First-principles data

Mg2Ga2Se2S3 (P-3m1, trigonal), at 300 K / r2SCAN+rVV10 / 50% thermal conductivity accumulation frequency at 100 nm grain size 77 1/cm / 90% thermal conductivity accumulation frequency at 100 nm grain size 152 1/cm
Li3Al(BO3)2 (P-1, triclinic), at 300 K / r²SCAN / 50% thermal conductivity accumulation frequency at 100 nm grain size 93 1/cm / 90% thermal conductivity accumulation frequency at 100 nm grain size 290 1/cm
Sr2Bi2O7 (Imma, orthorhombic), at 300 K / r²SCAN / 50% thermal conductivity accumulation frequency at 100 nm grain size 57 1/cm / 90% thermal conductivity accumulation frequency at 100 nm grain size 314 1/cm
FeIn2TeSe3 (P1, triclinic), at 300 K / r2SCAN+rVV10 / 50% thermal conductivity accumulation frequency at 100 nm grain size 35 1/cm / 90% thermal conductivity accumulation frequency at 100 nm grain size 65 1/cm
CrVO4-type TiPO4, at 300 K / r2SCAN+U / 50% thermal conductivity accumulation frequency at 100 nm grain size 130 1/cm / 90% thermal conductivity accumulation frequency at 100 nm grain size 282 1/cm
Y3VO6 (Cmc2_1, orthorhombic), at 300 K / r2SCAN+U / 50% thermal conductivity accumulation frequency at 100 nm grain size 75 1/cm / 90% thermal conductivity accumulation frequency at 100 nm grain size 239 1/cm
CeNF (P4/nmm, tetragonal), at 300 K / r²SCAN / 50% thermal conductivity accumulation frequency at 100 nm grain size 140 1/cm / 90% thermal conductivity accumulation frequency at 100 nm grain size 409 1/cm
NbOI3 (C2, monoclinic), at 300 K / r2SCAN+rVV10 / 50% thermal conductivity accumulation frequency at 100 nm grain size 85 1/cm / 90% thermal conductivity accumulation frequency at 100 nm grain size 710 1/cm
Sr3ScRhO6 (R-3c, rhombohedral), at 300 K / r²SCAN / 50% thermal conductivity accumulation frequency at 100 nm grain size 99 1/cm / 90% thermal conductivity accumulation frequency at 100 nm grain size 287 1/cm
ZnTeO4 (P2/c, monoclinic), at 600 K / r²SCAN / 50% thermal conductivity accumulation frequency at 100 nm grain size 87 1/cm / 90% thermal conductivity accumulation frequency at 100 nm grain size 447 1/cm
SrCuSb (P63/mmc), at 600 K / r2SCAN+rVV10 / 50% thermal conductivity accumulation frequency at 100 nm grain size 64 1/cm / 90% thermal conductivity accumulation frequency at 100 nm grain size 120 1/cm
nabimusaite (KCa12Si4O18(SO4)2F), at 300 K / r²SCAN / 50% thermal conductivity accumulation frequency at 100 nm grain size 72 1/cm / 90% thermal conductivity accumulation frequency at 100 nm grain size 220 1/cm
DyBi2O4Br (P4/mmm, tetragonal), at 300 K / r²SCAN / 50% thermal conductivity accumulation frequency at 100 nm grain size 70 1/cm / 90% thermal conductivity accumulation frequency at 100 nm grain size 317 1/cm
MnZrS3 (P21/m), at 300 K / r²SCAN / 50% thermal conductivity accumulation frequency at 100 nm grain size 81 1/cm / 90% thermal conductivity accumulation frequency at 100 nm grain size 200 1/cm
IrSe2F (R3m, rhombohedral), at 300 K / r2SCAN+rVV10 / 50% thermal conductivity accumulation frequency at 100 nm grain size 66 1/cm / 90% thermal conductivity accumulation frequency at 100 nm grain size 148 1/cm
Ba2Zr3O8 (C2/m, monoclinic), at 300 K / r²SCAN / 50% thermal conductivity accumulation frequency at 100 nm grain size 62 1/cm / 90% thermal conductivity accumulation frequency at 100 nm grain size 225 1/cm